First-principles data

crystal & space group & system & method & remark & result & lab value \\
\hline
Ag2La6O & P21/c & - & r²SCAN & - & average Bader charge of La 0.82 e; average Bader charge of Ag -1.68 e; average Bader charge of O -1.45 e & - \\
(001)-oriented Ru6MnTa5 surface & Immm & - & r²SCAN & on the TaMnRu2 side of (001), with the saddle 0.80 eV below the gas & DFT-r2SCAN reaction barrier for H2O dissociation starting from the free molecule and clean surface 0.00 eV & - \\
WRh & Pmma & - & AM05 & - & average DOS within approximately ±0.4 eV of the Fermi level 0.712 states/eV per atom; highest phonon frequency at q = 0 for the cell used in the calculation 224.4 cm^-1 & - \\
Au2Sr4BaO8 & I4/mmm & V_O, defect formation energy minimized over growth conditions & r2SCAN with HSE06 band edges & further charges may be stable & energy of defect formation with the Fermi level at the gap centre 1.73 eV & - \\
Ga2Au2HfSc & P-6m2 & - & r²SCAN & - & real part of the dielectric constant at a wavelength of 633 nm 2.1; imaginary part of the dielectric function at 633 nm 26 & - \\
Ni6CrSb & P4/mmm & -0.8% uniaxial deformation along [110] & GGA-PBEsol & - & atomic volume 11.5 Å³/atom & - \\
CaSr2Br6 & P42/mnm & - & r2SCAN+rVV10 & - & average Bader volume of Sr 19.7 Å^3; average Bader volume of Ca 13.9 Å^3; average Bader volume of Br 45.1 Å^3 & - \\
cubic ScPd3(100) contact to cubic CaS(100), coincidence cell 2 & - & - & r2SCAN+rVV10 with HSE06 band edges & this method failed a lab check: a barrier's change between two metals on one substrate & Schottky barrier height for electrons 1.22 eV; Schottky barrier height for holes 2.17 eV & - \\
CdGa4Sb4S & R3m & holes & r2SCAN+SOC & The undoped crystal's own electrons and holes change the coefficient by 10 μV/K or more up to 10¹⁸ per cm³ at 600 K and up to 10¹⁹ at 900 K, and the second set's often at heavier doping and lower temperature too. Those values, of which some even have their sign reversed, hang on the gap, and on giving electrons and holes the same relaxation time. r2SCAN usually makes a gap too narrow. HSE06 gives these bands a gap of 0.55 eV & Seebeck coefficient S at T = 300 K and doping concentration 1e+18 cm⁻³ 297 μV/K; Seebeck coefficient S at T = 300 K and doping concentration 1e+19 cm⁻³ 118 μV/K; Seebeck coefficient S at T = 300 K and doping concentration 1e+20 cm⁻³ 35 μV/K & - \\
Be3ZnO4 & I-42m & - & DD-r2SCANH with spin-orbit coupling & - & computed band gap 8.08 eV & - \\
film of cubic GaN(100) on cubic BP(100), coincidence cell 2 & - & - & r2SCAN+rVV10 & - & minimum atom–atom separation across the interface 1.65 Å & - \\
Bi2Sb2Se3Te3 & - & neutral Sb_Te (6-fold site) in a sheet, supercell size: 20 atoms & HSE & - & geometric thickness (center to center of the outermost atoms) 7.568 Å; average outward breathing displacement of the defect's nearest neighbours -0.056 Å; greatest distance moved by any host atom 0.137 Å & - \\
scheelite-type NaTcO4 & I41/a & - & r²SCAN & - & static k value 7.5 & - \\
SnGa2HgCl8 & R-3m & - & r2SCAN+rVV10 & - & normalized first moment of the occupied Sn 5s projected density of states about the VBM -5.62 eV; electron occupation of the 5p subshell per tin atom 1.2; electron occupation of the 3p subshell per chlorine atom 5.4; normalized first moment of the occupied Cl 3p projected density of states about the VBM -3.16 eV & - \\
TaRbCl6 & R-3m & - & r2SCAN+rVV10 shifted to the HSE06 gap & - & real part of the refractive index at 589 nm with the electric field perpendicular to c 1.99; refractive index n in the crystallographic c direction at λ = 589 nm 1.98 & - \\
Na4BaCu3F12 & Im-3 & - & r²SCAN & - & electron effective mass for density of states calculations 40 m0; 300 K effective density of conduction-band states N_C 6.4e+21 cm⁻³; ΔE to next CB (same spin) 0.00 eV; energy separation to the opposite-spin conduction band minimum 2.69 eV; density-of-states mass m_d* for holes 47 m0; valence-band effective DOS at 300 K 8.2e+21 cm⁻³ & - \\
VZrO4 & C2/m & - & r2SCAN+U & without LO-TO splitting & highest optical phonon frequency at Γ 887 cm^-1 & - \\
Ga3Rh2Mn & P4/mmm & - & r²SCAN & - & nearest-neighbour Rh–Ga distance 2.59 Å; nearest-neighbour Mn–Ga distance 2.65 Å & - \\
(0001)-oriented BiMg3Sb surface & P3m1 & outermost layer half a layer of Mg, subsurface Sb and, on the other side, outermost layer half a layer of Mg, subsurface Bi & r2SCAN+rVV10 & - & surface energy averaged over both terminations 0.49 J/m^2; azimuthally averaged mean surface stress (tensile > 0) -1.0 N/m & - \\
Zr5Ge3 & I4/mcm & - & r²SCAN & - & G-modulus 76.5 GPa; E-modulus 191 GPa; Poisson's ratio σ 0.25; D_calc 7.07 g/cc; bulk modulus 126 GPa; universal anisotropy index A^U 0.16 & Zr5Ge3 (Mn5Si3 type, P63/mcm): density 7.29 g/cm³ (x-ray density) \\
Zn2TaHf3 & P4/mmm & - & r²SCAN & - & magnitude of C_Q(Zn) 0.574 MHz; highest NQR transition frequency for Zn 0.172 MHz & - \\
SnRhTe & P21/c & - & r2SCAN+rVV10 & - & D_calc 8.66 g/cc; decomposition energy (negative if stable) -25 meV/atom; cohesive energy E_c 4.48 eV/atom & - \\
PtBa2P2 & C2/m & - & r2SCAN+rVV10 & - & E_form -1.17 eV/atom & - \\
HgLi2Cl4 & Imma & - & r2SCAN+rVV10 & - & magnetization M 0.00 μB/atom & - \\